{"compound": "tetragonal YAgSb2", "space_group": "P4/nmm, tetragonal", "method": "r²SCAN", "4d-projected local density of states at the Fermi level per eV per yttrium atom": 0.21, "4d-projected local density of states at the Fermi level per eV per silver atom": 0.055, "5s-projected local density of states at the Fermi level per eV per antimony atom": 0.026, "5p-projected local density of states at the Fermi level per eV per antimony atom": 0.35}